{"compound": "TiSn7O16", "space_group": "Immm", "system": "native Ti interstitial (Ti_i)", "method": "HSE06", "remark": "further charges may be stable", "(4+/3+) level relative to the valence band maximum [eV]": 1.90, "(4+/3+) level's depth below the conduction band minimum [eV]": 1.49, "(3+/2+) level relative to the valence band maximum [eV]": 2.85, "(3+/2+) level's depth below the conduction band minimum [eV]": 0.54, "(2+/1+) level relative to the valence band maximum [eV]": 3.33, "(2+/1+) level's depth below the conduction band minimum [eV]": 0.06}
{"compound": "hexagonal PdTe", "system": "(10-10) surface plane, 3.6 Å thin film", "method": "HSE03", "work function [eV]": 4.89}